Calculated properties

According to r2SCAN+rVV10, BaS(100) deposited on RuSi(100) has a work of separation per unit area of 1.63 J/m2, a shortest film–substrate distance of 2.41 Å and an interface dipole potential step ΔV of -1.47 eV.

At the r2SCAN+rVV10 level, PbI₂(0001) [4H polytype] deposited on rhombohedral Al₂O₃(0001) shows a work of separation per unit area of 0.347 J/m2, a shortest film–substrate distance of 2.99 Å and an interface dipole potential step ΔV of -1.22 eV.

According to r2SCAN+rVV10, Sr₂Si(001) deposited on PrSF(001) has a work of separation per unit area of 0.758 J/m2, a shortest film–substrate distance of 2.86 Å and an interface dipole potential step ΔV of -1.76 eV.

According to r2SCAN+rVV10, Pm-3m ScAl3(110) on C2/m Ti8Se3(20-1) has a work of separation per unit area of 3.35 J/m2, a shortest film–substrate distance of 2.50 Å and a work function of ScAl₃ minus that of Ti₈Se₃ of 0.39 eV.

According to r2SCAN+rVV10, Cu₂ZnGeS₄(001) deposited on Lu₂O₃(100) has a work of separation per unit area of 1.04 J/m2, a shortest film–substrate distance of 1.86 Å and an interface dipole potential step ΔV of 0.805 eV.

At the r2SCAN+rVV10 level, Imm2 SrSi6N8(100) on Fm-3m GeTe(100) shows a work of separation per unit area of 1.06 J/m2, a shortest film–substrate distance of 1.90 Å and an interface dipole potential step ΔV of 0.66 eV.

At the r2SCAN+rVV10 level, RbLuS₂(0001) deposited on cubic ZnS(110), fit 2 shows a work of separation per unit area of 0.183 J/m2, a shortest film–substrate distance of 3.49 Å and an interface dipole potential step ΔV of -1.61 eV.

At the r2SCAN+rVV10 level, I4/mmm SrO2(001) on P42/nmc Zn3P2(001) shows a work of separation per unit area of 0.456 J/m2, a shortest film–substrate distance of 2.06 Å and an interface dipole potential step ΔV of -0.913 eV.

According to r2SCAN+rVV10, Sr₂SnS₄(010) deposited on Cu₂O(110), fit 2 has a work of separation per unit area of 1.21 J/m2, a shortest film–substrate distance of 2.10 Å and an interface dipole potential step ΔV of -0.529 eV.

According to r2SCAN+rVV10, F-43m ZnTe(110) on P42/mnm GeO2(110) has a work of separation per unit area of 0.877 J/m2, a shortest film–substrate distance of 2.03 Å and an interface dipole potential step ΔV of -0.861 eV.

At the r2SCAN+rVV10 level, P4/nmm BiOI(001) on P63mc BeO(10-10) shows a work of separation per unit area of 0.28 J/m2, a shortest film–substrate distance of 3.44 Å and an interface dipole potential step ΔV of -0.17 eV.

At the r2SCAN+rVV10 level, the Cr(110)–Ta₂C(011̄2) interface shows an interface separation energy of 4.01 J/m2, a work of adhesion (lesser of the work of separation and twice the metal surface energy) of 4.01 J/m2, a contact angle θ of 74 degrees and a film–substrate separation of 2.01 Å.

At the r2SCAN+rVV10 level, KLaTe₂(101̄4) deposited on GaAs(110) shows a work of separation per unit area of 0.344 J/m2, a shortest film–substrate distance of 2.64 Å and an interface dipole potential step ΔV of -0.865 eV.

According to r2SCAN+rVV10, TiTc(100) deposited on AlInAs₂(100) [zincblende (110)] (remark: this method failed a lab check: work of separation) has a work of separation per unit area of 3.24 J/m2.

At the r2SCAN+rVV10 level, Al(110) deposited on Ir₂Si(010), fit 3 shows a work of separation per unit area of 3.77 J/m2, a shortest film–substrate distance of 2.40 Å and a work function of Al minus that of Ir₂Si of -1.06 eV.

According to r2SCAN+rVV10, Fm-3m NaBr(100) on Pa-3 ZnSe2(100) has a work of separation per unit area of 0.214 J/m2, a shortest film–substrate distance of 3.18 Å and an interface dipole potential step ΔV of -0.214 eV.